## LiFeCr4S8 [P-1]
DFT (r2SCAN) results
volume of the unit cell: 238.0 Å³
number of atoms in the cell: 14

## Co<sub>2</sub>Al<sub>2</sub>Sn intermetallic [P-3m1, #164]
r²SCAN-L results
volume of the unit cell (5 atoms): 73.96 Å³

## epsilon-FeSi [P213]
DFT (r2SCAN) results
unit cell volume (8 atoms): 87.84 Å³

## Au2Al3Zn [Pn-3m]
DFT (PBEsol) results
unit cell volume (Z = 2): 216.3 Å³

## YPt<sub>5</sub>Al intermetallic [P4/mmm, #123]
DFT (r2SCAN) results
unit cell volume (7 atoms): 117.9 Å³

## ilmenite-type SnMgO<sub>3</sub> [R-3, #148]
DFT (r2SCAN) results
volume of the conventional unit cell (hexagonal axes): 338.6 Å³
number of atoms in the cell: 30

## zirconium ruthenium nitride ZrRu<sub>2</sub>N<sub>3</sub> [P4/mmm, #123]
PET-OMat-S (machine-learned potential) results
unit cell volume (12 atoms): 127.9 Å³

## CoMoO(PO4) [Pnnm]
r²SCAN+U results
unit cell volume (32 atoms): 410.6 Å³

## Co<sub>4</sub>Ni<sub>5</sub>In intermetallic [P4/mmm, #123]
MACE-MPA-0 (machine-learned potential) results
unit cell volume: 119.4 Å³
number of atoms in the cell: 10

## CrCu<sub>4</sub> intermetallic [C2/m, #12]
DFT (PBEsol) results
unit-cell volume: 113.2 Å³
number of atoms in the cell: 10

## Ti2NSb [P63/mmc]
DFT (PBEsol) results
volume of the unit cell (8 atoms): 113.2 Å³
volume per atom: 14.15 Å³

## Cu6Au5Si [Immm]
DFT (r2SCAN) results
unit cell volume: 340.3 Å³
number of formula units Z: 2
volume per atom: 14.18 Å³

## W<sub>3</sub>NbS<sub>4</sub>Se<sub>4</sub> [R3m, #160]
PBE+D3(BJ) results
unit cell volume (hexagonal axes): 668.8 Å³
number of atoms in the cell: 36

## CdGe11Se12 [Pmc21]
r²SCAN+rVV10 results
conventional cell volume: 1152 Å³
number of formula units Z: 2

## Ti6CN5 [P-6m2]
DFT (r2SCAN) results
volume of the unit cell: 119.1 Å³
number of formula units Z: 1

## Rb<sub>2</sub>LiCmI<sub>6</sub> [Fm-3m, #225]
r²SCAN+rVV10 results
cell volume V (40 atoms): 1681 Å³
volume per atom: 42.03 Å³

## ruthenium palladium germanide RuPdGe<sub>2</sub> [Pmn2<sub>1</sub>, #31]
PET-OMat-S (machine-learned potential) results
unit cell volume: 125.5 Å³
number of atoms in the cell: 8

## Co2PtS3 [P42/mmc]
r²SCAN+rVV10 results
conventional cell volume (Z = 2): 213.6 Å³

## tantalum tungsten telluride Ta<sub>4</sub>WTe<sub>2</sub> [I4/mmm, #139]
r²SCAN+rVV10 results
unit cell volume (Z = 2): 288.4 Å³

## zinc-blende GaAs [F-43m]
AM05 results
cell volume (8 atoms): 182.2 Å³
volume per atom: 22.77 Å³

## Zr<sub>2</sub>TiPd<sub>5</sub> intermetallic [I4/mmm, #139]
r²SCAN+D3(BJ) results
cell volume V (32 atoms): 529.7 Å³
volume per atom: 16.55 Å³

## iron palladium fluoride FePdF<sub>6</sub> [R-3, #148]
DFT (PBEsol) results
volume of the unit cell (hexagonal axes): 310.5 Å³
number of formula units Z: 3

## calcium zinc oxide CaZn<sub>2</sub>O<sub>3</sub> [Pmn2<sub>1</sub>, #31]
DFT (r2SCAN) results
conventional cell volume: 152.5 Å³
number of formula units Z: 2

## LiIrIn2 [Fm-3m]
r²SCAN+rVV10 results
unit cell volume (Z = 4): 268.8 Å³

## Ga<sub>3</sub>P<sub>2</sub>As [P3m1, #156]
r²SCAN+D3(BJ) results
unit cell volume (6 atoms): 126.2 Å³

## TiCo<sub>3</sub>Al<sub>2</sub> intermetallic [Cmmm, #65]
PET-OMat-S (machine-learned potential) results
cell volume V (Z = 4): 290.8 Å³
volume per atom: 12.12 Å³

## AlAuSiSe<sub>4</sub> [I-4, #82]
hybrid DFT (HSE06) results
unit cell volume: 340.3 Å³
number of atoms in the cell: 14

## zirconium selenide ZrSe<sub>3</sub> [P2<sub>1</sub>/m, #11]
r²SCAN+rVV10 results
volume of the unit cell (8 atoms): 192.6 Å³

## barium iron oxide BaFeO<sub>3</sub> [C2/m, #12]
DFT (r2SCAN) results
unit cell volume (40 atoms): 518.0 Å³

## Ir7Ag [Fm-3m]
hybrid DFT (HSE06) results
unit-cell volume (Z = 4): 458.0 Å³
volume per atom: 14.31 Å³

## hexagonal MoP
rSCAN results
cell volume V (Z = 1): 28.81 Å³

## VMn<sub>3</sub>Ru<sub>4</sub> intermetallic [Pmmm, #47]
DFT (r2SCAN) results
unit-cell volume (8 atoms): 107.6 Å³